Calculated properties

Crystal & Space group & Case & Theory & Remark & Calculated E$_g$ (direct) [eV] \\
\hline
Tl$_2$GaAl$_2$N$_5$ & I$\bar{4}$m2, No. 119 & on the lattice of In2GaAl2N5 & v2-sregTM & doubtful: the gap is so narrow that the bands may be crossed or inverted & 0.030 \\
Be2Hg2ZnS5 & I-4m2 & - & LDA+U & - & 0.994 \\
Ga$_5$As$_4$Sb & R3m, No. 160 & - & LAK & - & 0.367 \\
Pb$_5$SnS$_2$Te$_4$ & Pm, No. 6 & -3.6% biaxial strain in the (100) plane & PBEsol & doubtful: the gap is so narrow that the bands may be crossed or inverted & 0.130 \\
Ag$_2$CaPbBr$_6$ & R3, No. 146 & - & PBEsol & - & 2.233 \\
W$_3$MoS$_4$O$_4$ & Pm, No. 6 & - & optB88-vdW & - & 0.932 \\
InGa$_5$P$_2$As$_4$ & P3m1, No. 156 & - & N12 & - & 0.276 \\
Cs$_2$PbF$_2$Br$_4$ & I4/mmm, No. 139 & on the lattice of Cs2PbF2Cl4 & r2SCAN & - & 0.815 \\
MgHfN$_2$ & R$\bar{3}$m, No. 166 & at 7.5 GPa & SCAN0 & - & 4.515 \\